DFT results

crystal  symmetry  system  theory  remark  result
Ca<sub>4</sub>O<sub>6</sub>Pt  No. 167  (10-11) slab, Ca-terminated, with O beneath, from the bulk band edges  HSE06 hybrid DFT  -  surface ionization energy 5.04 eV
bismuth(01-12) (R-3m) deposited on manganese(II) fluoride (100) (P4<sub>2</sub>/mnm)  -  -  r²SCAN+rVV10  this method failed a lab check: work of separation  work of separation 0.37 J/m²
Br<sub>6</sub>Rb<sub>3</sub>Sn  No. 148  -  r²SCAN+rVV10  -  mean Bader charge (Rb) 0.85 e; mean Bader charge (Sn) 1.48 e; mean Bader charge (Br) -0.67 e
Ge<sub>6</sub>Tb<sub>4</sub>Zn<sub>5</sub>  No. 36  -  r2SCAN meta-GGA  -  plasma frequency 1.52 eV; rms Fermi velocity 2.78 ×10⁵ m/s; resistivity times mean free path 64.2 ×10⁻¹⁶ Ω m²; lowest plasma frequency 1.13 eV; highest plasma frequency 1.71 eV; resistivity times mean free path along best axis 49.8 ×10⁻¹⁶ Ω m²
F<sub>7</sub>KSc<sub>2</sub>  No. 65  conduction-band electrons  HSE06 with spin–orbit coupling  -  Seebeck coefficient at 600 K (doping 1e+18 per cm³) -727 μV/K; Seebeck coefficient at 600 K (doping 1e+19 per cm³) -529 μV/K; Seebeck coefficient at 600 K (doping 1e+20 per cm³) -332 μV/K; Seebeck coefficient at 600 K (doping 1e+21 per cm³) -152 μV/K
RbAg2AuS2  C2/m  -  r2SCAN meta-GGA  -  lowest optical phonon at the zone centre (negative if imaginary) 49.03 cm⁻¹; mean electronic relative permittivity 4.887; long-wavelength refractive index (mean over directions) 2.211
AuPdV  No. 15  -  r2SCAN meta-GGA  -  field gradient Vzz (V) -2.42 ×10²¹ V/m²; field gradient's asymmetry (V) 0.83; quadrupole coupling size (V) 3.04 MHz; highest NQR line (V) 0.604 MHz; field gradient Vzz (Pd) -3.27 ×10²¹ V/m²; field gradient's asymmetry (Pd) 0.79
Ce<sub>3</sub>Ga<sub>3</sub>Ge<sub>2</sub>O<sub>10</sub>S<sub>3</sub>  No. 190  -  revPBE  -  formation energy -1.97 eV per atom
cubic perovskite O<sub>3</sub>SiSr  -  uniaxial [110] strain of -0.8%  r2SCAN meta-GGA  -  energy relative to the unstrained cell 0.905 meV/atom; uniaxial stress, positive in tension -3.393 GPa
AuBaZn<sub>11</sub>  No. 12  -  r2SCAN meta-GGA  -  mean Bader charge (Ba) 1.13 e; mean Bader charge (Au) -0.97 e; mean Bader charge (Zn) -0.01 e
ordered In<sub>0.5</sub>Al<sub>0.5</sub>Sb  No. 122  holes  r²SCAN with spin–orbit coupling  The undoped crystal's own electrons and holes change the coefficient by 10 μV/K or more up to 10¹⁸ per cm³ at 900 K, and the second set's often at heavier doping and lower temperature too. Those values hang on the gap, and on giving electrons and holes the same relaxation time. r2SCAN usually makes a gap too narrow. HSE06 gives these bands a gap of 1.15 eV  highest power factor over relaxation time (300 K) 4.9 ×10¹⁰ W/(m K² s); highest power factor over relaxation time (600 K) 15 ×10¹⁰ W/(m K² s); highest power factor over relaxation time (900 K) 32 ×10¹⁰ W/(m K² s)
RbBiCr4O14  P21/c  -  r2SCAN meta-GGA  -  hole mass (at 4° from c) 5.9 m_e; hole mass (at 4° from the normal to the bc plane) 17 m_e
CaZnFe(AsO4)2(O2)  P-1  -  r²SCAN+U  -  mean phonon frequency (Ca) 168 cm-1; mean phonon frequency (Zn) 168 cm-1; mean phonon frequency (Fe) 238 cm-1; mean phonon frequency (As) 324 cm-1; mean phonon frequency (O) 455 cm-1
Sr2Au3Zn  Fmmm  -  r2SCAN meta-GGA  -  permittivity at 633 nm (ε1) -6.3; permittivity at 633 nm (ε2) 13
AlAsSe<sub>3</sub>  No. 12  -  r²SCAN+rVV10  -  bulk over shear modulus 1.96; longitudinal sound speed 2.98 km/s; transverse sound speed 1.64 km/s; mean sound speed 1.83 km/s; Debye temperature 183 K; minimum lattice thermal conductivity 0.39 W/(m K)
Mn<sub>2</sub>NiSe<sub>4</sub> bilayer  -  -  r²SCAN+rVV10  -  shear stiffness 17.5 GPa/nm; gap between the layers' outermost nuclei 2.69 Å
Cs3TlV2O8  P-3m1  -  r²SCAN shifted to the HSE06 gap  -  refractive index at long wavelengths 1.91; electronic permittivity 3.64; refractive index at 589 nm 1.96; birefringence at long wavelengths 0.012; birefringence at 589 nm 0.012; Abbe number 27
Rh2ZnIn  P4/mmm  +2% biaxial strain in the (110) plane  GGA-PBEsol  -  volume 15.0 Å³ per atom
Ta2IrSe6  C2/m  -  r²SCAN+rVV10  -  mean interband ε2 from 800 to 2500 nm 4.2
Br<sub>9</sub>Cs<sub>3</sub>Mn<sub>2</sub>Pb  No. 164  -  r²SCAN+U+rVV10  -  electron density of states mass 0.38 m_e; effective density of conduction states at 300 K 6e+18 per cm³; distance to the next conduction band of its spin 0.64 eV; hole mass 1.4 m_e; hole density of states mass 2.3 m_e; effective density of valence states at 300 K 8.7e+19 per cm³
V5Fe6Ni  Immm  -  r2SCAN meta-GGA  -  elastic constant (C44) 105 GPa; elastic constant (C55) 65.7 GPa; elastic constant (C66) 109 GPa
Fe<sub>2</sub>Ni<sub>5</sub>Rh  No. 55  -  r2SCAN meta-GGA  -  magnetisation 1.37 T; spin polarisation at Fermi level -34 %
Zr3SnS  Pnma  -  r2SCAN meta-GGA  -  colour CIELAB (L*) 77; colour CIELAB (a*) 3; colour CIELAB (b*) 2; colour CIELAB (C*) 3
AgAuLa<sub>2</sub>  No. 31  -  r2SCAN meta-GGA  -  nearest neighbours (Ag–Au) 3.03 Å; nearest neighbours (La–Ag) 3.17 Å; nearest neighbours (La–Au) 3.18 Å